Calculated properties

| formula | space group | theory | remark | result |
|---|---|---|---|---|
| BaSrGa2As2 | Pm | PBE | - | unit cell volume 170.7 Å³; number of formula units Z 1; volume per atom 28.45 Å³ |
| orthorhombic Ag$_2$SnSeTe$_2$ | Cmc2$_1$, no. 36 | PBEsol | - | cell volume V 731.8 Å³; number of formula units Z 4 |
| KInC2O6 | R-3 | r2SCAN | - | conventional cell volume (hexagonal axes) 395.8 Å³; number of atoms in the cell 30 |
| tetragonal Li$_2$RaTiSe$_4$ | I$\bar{4}$2m, no. 121 | r2SCAN | - | unit cell volume (16 atoms) 436.4 Å³ |
| trigonal SrVZnF$_6$ | P312, no. 149 | PBEsol | - | volume of the unit cell (9 atoms) 128.9 Å³; volume per atom 14.32 Å³ |
| InSb | - | LDA | - | unit cell volume (8 atoms) 269.8 Å³ |
| orthorhombic Mg$_2$Cd$_2$STe$_3$ | Pmm2, no. 25 | MACE-MPA-0 (machine-learned potential) | - | cell volume (8 atoms) 262.0 Å³ |
| Be | P42/mnm | PBE | - | volume of the conventional unit cell (4 atoms) 32.46 Å³ |
| tetragonal GaAlP$_2$ | P$\bar{4}$m2, no. 115 | PBEsol | - | unit-cell volume 162.2 Å³; number of formula units Z 2 |
| orthorhombic BiScS$_3$ | Pnma, no. 62 | HSE06+D3 | - | unit cell volume (20 atoms) 442.0 Å³ |
| tetragonal Sr$_4$GeTeSe$_4$ | I4/m, no. 87 | PBEsol | - | unit cell volume 589.9 Å³; number of atoms in the cell 20 |
| hexagonal TaVMoP$_3$ | P$\bar{6}$, no. 174 | PBEsol | - | unit cell volume (Z = 1) 85.02 Å³ |
| BiGaO3 | Pm-3m | r2SCAN | - | cell volume V (5 atoms) 57.25 Å³; volume per atom 11.45 Å³ |
| cubic Ta$_3$TiP$_4$ | Pm$\bar{3}$m, no. 221 | PET-OMat-S (machine-learned potential) | - | unit cell volume (Z = 1) 128.2 Å³ |
| tetragonal NbSbO$_5$ | P4/nmm, no. 129 | PET-MAD-S 1.6 (machine-learned potential) | - | volume of the conventional unit cell 198.1 Å³; number of formula units Z 2 |
| tetragonal NbCo$_3$Al$_2$ | P4/mmm, no. 123 | LDA | - | conventional cell volume 70.40 Å³; number of atoms in the cell 6; volume per atom 11.73 Å³ |
| tetragonal SrIr$_4$B$_4$ | P4$_2$/n, no. 86 | r2SCAN | - | unit cell volume (Z = 2) 234.4 Å³ |
| orthorhombic HfZrMo$_2$W$_2$ | Imm2, no. 44 | SevenNet-0 (machine-learned potential) | - | unit-cell volume 222.0 Å³; number of formula units Z 2 |
| ThTaN3 | Pnma | PBEsol | - | unit cell volume 317.8 Å³; number of atoms in the cell 20 |
| Fe7Co | Fm-3m | MACE-MPA-0 (machine-learned potential) | - | cell volume 377.6 Å³; number of formula units Z 4 |
| TlCrO3 | Pnma | HSE06 | - | volume of the conventional unit cell (Z = 4) 218.8 Å³; volume per atom 10.94 Å³ |
| orthorhombic InCuS | Cmme, no. 67 | PET-MAD-S 1.6 (machine-learned potential) | doubtful: it relaxed to a cell whose proportions differ from the given one's by over 8% | volume of the conventional unit cell 312.0 Å³; number of formula units Z 4 |
| cubic TaRh$_2$Al | Fm$\bar{3}$m, no. 225 | BLYP | - | conventional cell volume 253.0 Å³; number of formula units Z 4 |
| vacancy-ordered double perovskite Cs$_2$HfBr$_6$ | Fm$\bar{3}$m, no. 225 | r2SCAN+rVV10 | - | conventional cell volume 1250 Å³; number of formula units Z 4 |